At the the bands' velocities (r2SCAN, with PBEsol's spin-orbit correction) level, Be4AsTe3 (I-42m) (spin-orbit: if heavy) shows a plasma energy in r2SCAN of 3.35 eV.
At the DFT-r2SCAN level, V4Rh3Pt2 (No. 12) shows a states at Fermi level with spin-orbit coupling of 0.78 per eV per atom and a cohesive energy with spin-orbit coupling of 5.44 eV/atom.
At the DFT-r2SCAN level, Si3Ge2Sn (I-4m2) shows a formation energy of 0.07 eV per atom.
In experiments on CaF2 (cubic, Fm-3m), the density is 3.18 g/cm³ (293 K). According to r2SCAN+U, CaF2 (calcium fluoride) (No. 136) has a density of 2.73 g/cm³.